DFT results

| Compound | Space group | Case | Method | Remark | Cell volume per atom [Å³/atom] |
|---|---|---|---|---|---|
| BaPdZn₂ intermetallic | #166 | (0001) in-plane biaxial strain of +2.4% | r2SCAN+SOC | - | 24.9 |
| GaBP2 | P-4m2 | at 8 GPa | LC-ωPBE | - | 14.3 |
| C₂H₆Br₅SeTa | #36 | (100) in-plane biaxial strain of -0.8% | r2SCAN+rVV10 | - | 19.3 |
| magnesium beryllium selenide MgBeSe₂ | #115 | - | r2SCAN+rVV10 | - | 21.3 |
| ZnCu2Ag | P4/mmm | - | DFT (PBEsol) | - | 13.2 |
| Zn₅SeTe₄ | #166 | - | SevenNet-0 (machine-learned potential) | - | 23.0 |
| Pd2Ni | I4/mmm | spins alternating (101) planes | r2SCAN meta-GGA | doubtful: the cells may differ in a second way, such as a distortion that only some of them made, so their differences needn't come from the stated change | 13.7 |
| YSbTe | #129 | - | r2SCAN meta-GGA | - | 28.3 |